hybrid DFT (HSE06) run on monoclinic HfO2 (P21/c), Mg on Hf's site next to Zr on Hf's site (remark: the host may rearrange around Mg_Hf–Zr_Hf(+1); a lower state of Mg_Hf–Zr_Hf(+1) may be missing; the host may rearrange around Mg_Hf(+2)) finished: association energy (Fermi level at the host's own trapped hole's level, positive = bound) = 0.16 eV
PBE0 run on cassiterite (tin dioxide), (In_Sn + Zn_Sn) complex finished: association energy ((In_Sn-Zn_Sn) (q = -2) formed from In_Sn (q = -1) + Zn_Sn (q = -1), positive = bound) = -0.05 eV, association energy ((In_Sn-Zn_Sn) (q = -3) formed from In_Sn (q = -1) + Zn_Sn (q = -2), positive = bound) = -0.75 eV
DFT (r2SCAN) run on HZO (Pc, no. 7), (Ga_Hf + Y_Zr) complex, modeled as an ordered alloy (remark: the host may rearrange around Ga_Hf–Y_Zr(+1); the host may rearrange around Ga_Hf(+1)) finished: association energy ((Ga_Hf-Y_Zr) (q = +1) formed from Ga_Hf (q = +1) + Y_Zr (q = 0), positive = bound) = 0.77 eV
hybrid DFT (HSE06) run on zinc blende silicon carbide, (Al_Si + H_i) complex (remark: Al_Si(0) may not be converged) finished: association energy (E_F at the VBM, positive = bound) = 0.96 eV, association energy (neutral defects, positive = bound) = 3.19 eV
DFT (r2SCAN) run on indium phosphide, (Si_In + Si_In) complex finished: association energy ((Si_In-Si_In) (q = +2) formed from Si_In (q = +1) + Si_In (q = +1), positive = bound) = -0.40 eV
hybrid DFT (HSE06) run on disilicon dinitride oxide (Cmc21, no. 36), (V_Si + H_i) complex (remark: the host may rearrange around v_Si(-2); v_Si can rearrange into a lower defect) finished: association energy (E_F at midgap, positive = bound) = 3.74 eV
hybrid DFT (HSE06) run on baddeleyite (zirconia), (Sc_Zr + Si_Zr) complex (remark: the host may rearrange around Sc_Zr–Si_Zr(+1)) finished: association energy ((Sc_Zr-Si_Zr) (q = +1) formed from Sc_Zr (q = 0) + Si_Zr (q = +1), positive = bound) = 0.30 eV
DFT (r2SCAN) run on alpha-quartz silica (P3221, no. 154), (B_Si + Cu_i) complex (remark: the host may rearrange around B_Si–Cu_i(-2); the host may rearrange around Cu_i(-1)) finished: association energy ((B_Si-Cu_i) (q = -2) formed from B_Si (q = -1) + Cu_i (q = -1), positive = bound) = 0.04 eV